With r2SCAN+U, we obtain for CaZnMn₃Si₅O₁₅ (space group #2) an energy above hull of 2 meV/atom and a density of 3.70 g/cm³.